Task: estimate the PET-OMAD-S (machine-learned potential) result for Lu₃Ru₂Ge₃ (space group Cmcm, orthorhombic).
Answer: cell volume V (32 atoms) 594.6 Å³

Task: estimate the r2SCAN+rVV10 result for NaNb4W2Bi (space group P4/nmm).
Answer: cell volume V (Z = 2) 319.5 Å³

Q: What does LDA give for Sn₃SiGe₄ (space group P4̄3m, cubic)?
A: The unit-cell volume is 203.2 Å³, the number of formula units Z is 1 and the volume per atom is 25.40 Å³.

Q: What does GFN1-xTB (tight binding) give for Sn₃Si (space group P3m1, trigonal)?
A: The cell volume is 122.7 Å³ and the number of formula units Z is 1.

Task: estimate the r2SCAN+rVV10 result for KNaSn₂I₆ (space group R3, rhombohedral).
Answer: unit cell volume (hexagonal axes) 1251 Å³, number of formula units Z 3 and volume per atom 41.69 Å³

Q: What does r2SCAN+rVV10 give for C₁₄H₂₀N₂O₂ (space group P2₁/c, monoclinic)?
A: The volume of the conventional unit cell is 598.9 Å³ and the number of formula units Z is 2.

Task: estimate the PET-MAD-S 1.6 (machine-learned potential) result for InGa₃As₃Sb (space group P3m1, trigonal).
Answer: volume of the unit cell 206.1 Å³, number of formula units Z 1 and volume per atom 25.76 Å³

Task: estimate the MACE-MPA-0 (machine-learned potential) result for Zr2Au (space group I4/mmm).
Answer: unit cell volume (Z = 2) 126.6 Å³

Q: What does r2SCAN+rVV10 give for RbNaNb₂O₆ (space group R3m, rhombohedral)?
A: The unit-cell volume (hexagonal axes) is 387.6 Å³ and the number of formula units Z is 3.

Task: estimate the r2SCAN result for In4SiF8 (space group P-1).
Answer: volume of the conventional unit cell 219.4 Å³ and number of formula units Z 1

Task: estimate the PBEsol result for NbMnFe (space group Imma, orthorhombic).
Answer: unit cell volume 149.7 Å³ and number of atoms in the cell 12

Q: What does PET-MAD-S 1.6 (machine-learned potential) give for Ag3CuF8 (space group R-3m)?
A: The cell volume (hexagonal axes) is 455.0 Å³ and the number of formula units Z is 3.

Task: estimate the LDA result for Hf₂SnN MAX phase.
Answer: unit cell volume (8 atoms) 127.3 Å³

Task: estimate the PBEsol result for CdPbP₂ (space group I4̄2d, tetragonal).
Answer: volume of the unit cell 424.0 Å³ and number of formula units Z 4

Q: What does TPSS give for CoCu (space group Cmmm, orthorhombic)?
A: The volume of the conventional unit cell (4 atoms) is 44.82 Å³ and the volume per atom is 11.21 Å³.

Task: estimate the HSE06 result for Rb₂Se₅ (space group C2/m, monoclinic).
Answer: volume of the unit cell 451.6 Å³ and number of formula units Z 2